Computed values

Calculations on Nb4Te5S3 [Cm] with rVV10 yield a volume of the conventional unit cell (24 atoms) of 607.2 Å³. With r2SCAN, we obtain for BaCaAg [Cmcm] a unit cell volume of 445.3 Å³ and a number of formula units Z of 4. Calculations on Cd4Hg2S4TeSe [P1] with PBEsol yield a unit-cell volume (Z = 1) of 322.3 Å³. With rev-vdW-DF2, we obtain for VSnHfSe6 [P3m1] a unit cell volume of 213.5 Å³, a number of formula units Z of 1 and a volume per atom of 23.72 Å³.